{"formula": "Hg1 Mg1 S4 Zn2", "sg": "I-42m", "case": "mercury vacancy defect", "xc": "r2SCAN with HSE06 band edges", "remark": "further charges may be stable", "free-to-bound emission linewidth at 300 K (electron capture in charge state -1) [eV]": 0.40}
{"formula": "enargite-type copper thiophosphate", "case": "zinc replacing copper, on the 2a site, fractional coordinates 0, 0.15, 0", "xc": "r2SCAN with HSE06 band edges", "free-to-bound emission linewidth at 300 K (hole capture in charge state 0) [eV]": 0.31}
{"formula": "HfZrO4", "sg": "Cmmm", "case": "Fe on Hf's site", "xc": "r2SCAN with HSE06 band edges", "free-to-bound emission linewidth at 300 K (hole capture in charge state -2) [eV]": 0.62}
{"formula": "antifluorite lithia", "case": "sodium replacing lithium", "xc": "r2SCAN with HSE06 band edges", "free-to-bound emission linewidth at 300 K (electron capture in charge state +1) [eV]": 0.69}
{"formula": "ordered Mg0.75Zn0.25S", "sg": "P-43m", "case": "interstitial magnesium", "xc": "r2SCAN with HSE06 band edges", "remark": "further charges may be stable", "free-to-bound emission linewidth at 300 K (hole capture in charge state 0) [eV]": 0.62}
{"formula": "antipolar orthorhombic zirconium oxide", "case": "sulfur replacing oxygen, 8c (0.13, 0.71, 0.37)", "xc": "r2SCAN with HSE06 band edges", "remark": "further charges may be stable", "free-to-bound emission linewidth at 300 K (electron capture in charge state +2) [eV]": 0.88}
{"formula": "Ag1 Al3 As2 Se2", "sg": "P-4m2", "case": "aluminum vacancy defect, 2f position, fractional coordinates 0.5, 0.5, 0.26", "xc": "r2SCAN with HSE06 band edges", "free-to-bound emission linewidth at 300 K (electron capture in charge state -1) [eV]": 0.19}
{"formula": "ScAl7N8", "sg": "Cm", "case": "N vacancy, site 2a at 0.76 0 0.65", "xc": "HSE06", "remark": "further charges may be stable", "free-to-bound emission linewidth at 300 K (hole capture in charge state 0) [eV]": 0.56}
{"formula": "dicalcium aluminate (Ca2Al2O5)", "sg": "Ima2", "case": "lithium replacing calcium", "xc": "r2SCAN with HSE06 band edges", "remark": "further charges may be stable", "free-to-bound emission linewidth at 300 K (electron capture in charge state 0) [eV]": 0.71}
{"formula": "Ba1 P10 Si7", "sg": "P1", "case": "phosphorus-on-silicon antisite, on the 1a site, fractional coordinates 0.67, 0.38, 0.17", "xc": "r2SCAN with HSE06 band edges", "remark": "further charges may be stable", "free-to-bound emission linewidth at 300 K (hole capture in charge state -1) [eV]": 0.28}
{"formula": "Hf1 O4 Sn1", "sg": "Cmmm", "case": "oxygen vacancy defect, Wyckoff 4i, at 0 0.31 0 in direct coordinates", "xc": "r2SCAN with HSE06 band edges", "free-to-bound emission linewidth at 300 K (hole capture in charge state +1) [eV]": 0.63}
{"formula": "Cu2 Mg1 S4 Si1", "sg": "I-42m", "case": "sulfur vacancy defect", "xc": "r2SCAN with HSE06 band edges", "free-to-bound emission linewidth at 300 K (electron capture in charge state +2) [eV]": 0.37}